{"compound": "Ni5SnS", "space_group": "P4/mmm, tetragonal", "method": "HSE", "calculated E_gap [eV]": 0.00}
{"compound": "Y5Al3C4", "space_group": "P4/mbm", "method": "r²SCAN", "electronic density of states at the Fermi level N(E_F) [per eV per atom]": 0.35}
{"compound": "Cu2ZnI4", "space_group": "I-42m, tetragonal", "method": "MS-PBEl", "remark": "doubtful: it includes the strain energy of another functional's geometry", "formation energy [eV per atom]": -0.31}
{"compound": "AuN2Te", "space_group": "P-1, triclinic", "method": "HSE06+SOC", "intrinsic σ/τ at 600 K [×10¹⁸ per Ω m s]": 0.00028, "intrinsic σ/τ at 900 K [×10¹⁸ per Ω m s]": 0.016}
{"compound": "Zr3VTe8", "space_group": "C2/m, monoclinic", "method": "r2SCAN+rVV10", "spontaneous magnetization [T]": 0.057, "DOS spin polarization at E_F [%]": 61}
{"compound": "V2Pt3Zn", "space_group": "P4/mmm", "method": "HSE", "formation energy [eV per atom]": -0.68}
{"compound": "Ba2LaReO6", "space_group": "Fm-3m, cubic", "method": "r²SCAN", "elastic shear modulus [GPa]": 42.4, "Young's modulus E [GPa]": 115, "ν": 0.36, "mass density [g/cm3]": 7.22, "modulus of hydrostatic compression [GPa]": 138, "A^U": 1.3}
{"compound": "RhAu2Zn", "space_group": "P4/mmm", "method": "r²SCAN", "interband contribution to ε_2 at 3 eV": 14, "interband contribution to ε_2 at 5 eV": 6.4}
{"compound": "Li5HF4", "space_group": "R-3m, rhombohedral", "system": "under biaxial strain of +3% in the (0001) plane", "method": "HSE", "calculated E_gap [eV]": 6.44}
{"compound": "NdTe2", "space_group": "P4/nmm, tetragonal", "method": "SCAN", "formation energy [eV per atom]": -1.41}
{"compound": "VSiSb", "space_group": "P4/nmm", "system": "(100) surface, 8.8 Å film", "method": "r2SCAN+rVV10", "electronic density of states near the Fermi level (within about 0.2 eV) [states/eV per atom]": 0.434, "spin polarization around the Fermi energy [%]": -45.66, "maximum atom-resolved spin moment [Bohr magnetons]": 1.740}
{"compound": "K2PrBr5", "space_group": "Pnma, orthorhombic", "method": "r2SCAN+rVV10", "electron effective mass along a [m_0]": 1.5, "electron effective mass along b [m_0]": 3.0, "electron effective mass m_e* along the c direction [m_0]": 5.7}
{"compound": "SiPN3", "space_group": "Cc, monoclinic", "method": "r²SCAN", "magnetization M [Bohr magnetons per atom]": 0.00}
{"compound": "Rb4KNp3O12", "space_group": "I4/mmm, tetragonal", "method": "r2SCAN+U", "Bader volume averaged over Rb sites [Å³]": 23.8, "Bader volume averaged over K sites [Å³]": 17.0, "Bader volume averaged over Np sites [Å³]": 13.9, "Bader volume averaged over O sites [Å³]": 15.3}
{"compound": "ThNI(001) surface", "space_group": "P4/nmm, tetragonal", "system": "top layer I, then Th, from the bulk band edges", "method": "HSE", "surface electron affinity [eV]": 2.80}
{"compound": "a-Si0.6In0.4O1.8 on a 4H-SiC substrate", "method": "dielectric-dependent PBE0", "remark": "a learned potential made the glass", "calculated E_g (insulator) [eV]": 5.757}
{"compound": "AlGaNb2O8", "space_group": "Cm", "method": "SevenNet-0+D3(BJ) (machine-learned potential)", "incompressibility [GPa]": 172}
{"compound": "scheelite-type BaMoO4", "space_group": "I41/a", "system": "+1.6% uniaxial strain along [100]", "method": "HSE06+BSE", "exciton binding energy (lowest direct state) [eV]": 2.012, "energy of the lowest optically active exciton [eV]": 3.870, "BSE refractive index at 589 nm": 1.947}
{"compound": "V-terminated V3Si (001) (A15 type)–Nb (110) interface", "method": "r2SCAN+rVV10", "W_sep [J/m2]": 4.40, "effective work of adhesion min(W_sep, 2γ_metal) [J/m2]": 4.40, "Young–Dupré contact angle [deg]": 39, "equilibrium interface separation d_eq [angstrom]": 1.53}
{"compound": "alpha-AgSbS2", "space_group": "C2/c", "method": "r2SCAN+SOC", "intrinsic σ/τ at 900 K [×10¹⁸ per Ω m s]": 0.00074}
{"compound": "CeTi7O16", "space_group": "Cm, monoclinic", "method": "r²SCAN", "ion-clamped dielectric constant": 5.84, "lowest zone-center optical phonon frequency [cm⁻¹]": 51, "max. Gamma-point phonon frequency (incl. LO/TO splitting) [cm⁻¹]": 1030}
{"compound": "Ca3Ag2Zn", "space_group": "Cmmm, orthorhombic", "method": "r²SCAN", "ħω_p (intraband, unscreened) [eV]": 5.97, "lowest unscreened intraband plasma energy over electric-field directions [eV]": 5.69, "lowest plasmon energy [eV]": 7.07, "plasmonic FOM (−Re ε/Im ε) at 633 nm": 0.71, "opaque-surface solar absorptance α_sol [%]": 29, "visible light transmittance of a 10 nm film [%]": 51}
{"compound": "CaCoPdGe2", "space_group": "I-4m2, tetragonal", "method": "SCAN+rVV10", "magnetization M [Bohr magnetons per atom]": 0.24}
{"compound": "Cd2(PO4)(OH)", "space_group": "P-1, triclinic", "method": "r²SCAN", "calculated direct gap E_g^dir [eV]": 2.99}
{"compound": "bixbyite In2O3", "system": "Mo_In–Zr_In center", "method": "HSE", "remark": "shallow levels aren't counted", "highest stable charge state q_max [e]": 4, "lowest charge at which the defect is stable [e]": 2}
{"compound": "ordered Hf0.5Zr0.5Al3", "space_group": "I4mm, tetragonal", "method": "r²SCAN", "elastic shear modulus [GPa]": 91.2, "Young's modulus E [GPa]": 215, "ν": 0.18, "mass density [g/cm3]": 5.26, "modulus of hydrostatic compression [GPa]": 112, "A^U": 0.08}
{"compound": "ErNiAl4", "space_group": "Cmcm, orthorhombic", "method": "r²SCAN", "interband contribution to ε_2 at 3 eV": 19, "interband contribution to ε_2 at 5 eV": 8.0}
{"compound": "ScPdPtGa", "space_group": "F-43m, cubic", "method": "r²SCAN", "elastic constant C11 [GPa]": 169, "elastic constant C12 [GPa]": 148, "elastic constant C44 [GPa]": 48.9}
{"compound": "Ga7N3As3Sb", "space_group": "Imm2", "system": "+1% uniaxial strain along [100]", "method": "r²SCAN", "strain energy per atom [meV/atom]": 0.896, "uniaxial tensile stress (negative in compression) [GPa]": 1.535}
{"compound": "TlBr2F", "space_group": "C2/m, monoclinic", "method": "r2SCAN+rVV10", "principal component of the electric field gradient at the thallium site [×10²¹ V/m²]": 5.38, "Tl quadrupolar asymmetry parameter η_Q": 0.07, "principal component of the electric field gradient at the bromine site [×10²¹ V/m²]": -34.2, "Br quadrupolar asymmetry parameter η_Q": 0.34, "Br quadrupolar coupling magnitude [MHz]": 255, "highest nuclear quadrupole resonance frequency of bromine [MHz]": 130}
{"compound": "NaMgAs", "space_group": "P4/nmm, tetragonal", "method": "GW (G₀W₀@r2SCAN)", "calculated direct gap E_g^dir [eV]": 2.30, "VBM quasiparticle weight Z": 0.76, "spectral weight of the quasiparticle peak at the CBM": 0.79, "calculated E_gap with SO coupling [eV]": 2.22, "calculated E_g^dir (with SOC) [eV]": 2.22}
{"compound": "Th2AlSi2", "space_group": "Immm, orthorhombic", "method": "r²SCAN", "average QTAIM charge of Th [e]": 1.35, "average QTAIM charge of Al [e]": 0.49, "average QTAIM charge of Si [e]": -1.60}